According to DFT-LDA, BaCdO2 in P3121 has a volume of the conventional unit cell (12 atoms) of 223.8 Å³ and a volume per atom of 18.65 Å³.